Simulation summary

| Compound | Space group | Theory | Result |
|---|---|---|---|
| rhombohedral GaInO2 | R-3m | LDA | unit cell volume (hexagonal axes) 149.7 Å³; number of formula units Z 3 |
| hexagonal AlTa8ZrC6 | P-6m2 | PBEsol | unit cell volume (Z = 1) 208.5 Å³ |
| rhombohedral ZnCdTe2 | R3m | PET-MAD-S 1.6 (machine-learned potential) | unit cell volume (hexagonal axes) 381.1 Å³; number of atoms in the cell 12; volume per atom 31.76 Å³ |
| tetragonal CuPdRh | P4/nmm | r2SCAN | unit cell volume 80.70 Å³; number of atoms in the cell 6 |
| cubic MoNb | Pm-3m | HSE06 | unit cell volume (Z = 1) 32.88 Å³ |
| monoclinic PtTaS4 | P2/m | LDA | unit cell volume 110.3 Å³; number of atoms in the cell 6 |
| rhombohedral Al2Cu3 | R-3m | r2SCAN | unit cell volume (hexagonal axes, 15 atoms) 196.4 Å³ |
| tetragonal Pd5Hf4Ca | P4/mmm | r2SCAN | unit cell volume (Z = 1) 190.3 Å³ |